Calculated properties

HSE06+D3 run on YAlSe₃ (space group R3m) finished: cell volume V (hexagonal axes) = 371.4 Å³, number of atoms in the cell = 15, volume per atom = 24.76 Å³
r²SCAN run on InNbO₄ (space group C2/m) finished: conventional cell volume = 342.9 Å³, number of atoms in the cell = 24
r2SCAN+U+rVV10 run on LiTlMnI₄ (space group I4̄) finished: unit cell volume = 531.7 Å³, number of formula units Z = 2
r²SCAN run on ScAlGe₂ (space group P4/mmm) finished: conventional cell volume (Z = 1) = 70.16 Å³, volume per atom = 17.54 Å³
N12 run on MgTiGa₆ (space group P4/mmm) finished: conventional cell volume (Z = 1) = 127.6 Å³, volume per atom = 15.95 Å³
r²SCAN run on CePt3Si (space group P4mm) finished: unit cell volume (5 atoms) = 91.75 Å³
r²SCAN run on beta-TaNO (space group P2₁/c) finished: unit cell volume (Z = 4) = 128.0 Å³
PBEsol run on Ga2Al4As3Sb3 (space group P3m1) finished: conventional cell volume (Z = 1) = 312.3 Å³